Simulation summary

orthorhombic Li2SnO3 (lithium stannate) (Cmmm) / WC / lowest zone-center optical phonon frequency (negative if imaginary): 206.2 cm-1